Computed values

r2SCAN+rVV10 with HSE06 band edges gives cubic MgAu(111)/tetragonal Ag2ZnSnS4(001) (remark: this method failed a lab check: a barrier's change between two metals on one substrate) an electron barrier height of 0.0390 eV and a hole barrier height of 1.29 eV.

HSE06 with spin–orbit coupling gives conduction electrons in dilithium peroxide (Li2O2) (Pnma, orthorhombic) a Seebeck coefficient (1e+18 cm⁻³ doping, 600 K) of -795 μV K⁻¹, a Seebeck coefficient (1e+19 cm⁻³ doping, 600 K) of -597 μV K⁻¹, a Seebeck coefficient (1e+20 cm⁻³ doping, 600 K) of -398 μV K⁻¹ and a Seebeck coefficient (1e+21 cm⁻³ doping, 600 K) of -203 μV K⁻¹.

DFT (r2SCAN) predicts that Mn2 Pd5 Pt1 (Pbam, orthorhombic) has a mean Mn Bader volume of 10.6 Å³, a mean Pd Bader volume of 15.9 Å³ and a mean Pt Bader volume of 18.2 Å³.

r2SCAN+rVV10 predicts that bilayer ZrTiTe4 (remark: this method failed a lab check: work of separation) has a separation energy per unit area of 0.341 J m⁻².

r2SCAN+U gives Co1 Fe7 O24 Sr8 (Pm-3m, cubic) an average QTAIM charge of Sr of 1.63 e, an average QTAIM charge of Co of 1.77 e, an average QTAIM charge of Fe of 1.97 e and an average QTAIM charge of O of -1.19 e.

r2SCAN+rVV10 predicts that Li1 Pa3 Se8 Tl4 (R-3m, rhombohedral) has a 6s orbital population per Tl atom (occupied states) of 1.9, an EF-referenced center of mass of the occupied Tl 6s partial DOS of -5.76 eV, a 6p orbital population per Tl atom (occupied states) of 0.9, a 6d orbital population per Pa atom (occupied states) of 2.4, a 5f orbital population per Pa atom (occupied states) of 1.8 and an EF-referenced center of mass of the occupied Pa 5f partial DOS of -1.09 eV.

HISS predicts that Cu1 Ga1 Y2 (Fm-3m, cubic) has a density of states within about 0.2 eV of the Fermi energy of 0.452 states/eV per atom, a mean Fermi velocity ⟨vF⟩ of 4.240 10⁵ m/s, a polycrystalline shear modulus in the Voigt-Reuss-Hill approximation of 45.74 GPa, a modulus of elasticity (Hill average) of 113.1 GPa, an elastic stiffness coefficient c11 of 123.9 GPa and an elastic stiffness coefficient c12 of 45.57 GPa.

BEEF-vdW gives a thin (10-10)-oriented layer of Co1 O6 Pt2 (film thickness ~13 Å, plane indexed on the ordered lattice, Se replacing the outermost O atoms) a density of states within about 0.2 eV of the Fermi energy of 0.559 states/eV per atom, a DOS spin polarization near EF of -27.50 % and a highest spin moment of any atom of 2.618 μB.

r2SCAN+U predicts that C1 Cu1 F1 K1 O3 (Pmc21, orthorhombic) has a minimum C–O interatomic distance of 1.27 Å, a minimum Cu–O interatomic distance of 1.92 Å, a minimum Cu–F interatomic distance of 2.00 Å and a minimum K–O interatomic distance of 2.70 Å.

r2SCAN with HSE06 band edges predicts that Na on a lattice site (Na(Si)) in diamond cubic elemental silicon (Fd-3m, cubic) has an unpaired electron number in the q = 0 state of 1 and an unpaired electron number in the q = -2 state of 1.

DFT-PBEsol gives Be3 Hg1 S3 Se1 (R3m, rhombohedral) a directionally averaged hole effective mass (harmonic mean) of 0.290 m_e, an elastic stiffness coefficient c11 of 129.1 GPa, an elastic stiffness coefficient c12 of 44.19 GPa, an elastic stiffness coefficient c13 of 44.82 GPa and an elastic stiffness coefficient c33 of 190.2 GPa.

r2SCAN shifted to the HSE06 gap predicts that Mo2 O12 P2 Sr1 (P21/c, monoclinic) has a static refractive index n(0) of 1.89, a high-frequency dielectric constant ε∞ of 3.59, a refractive index at a wavelength of 589 nm of 1.94, a long-wavelength Δn of 0.111, a Δn at 589 nm of 0.116 and an Abbe value of 26.